crystal, space group, theory, color coordinate L*, redness (a*), CIELAB b*, C*
ScMgZn2, Cmcm, r²SCAN, 77, 3, 2, 3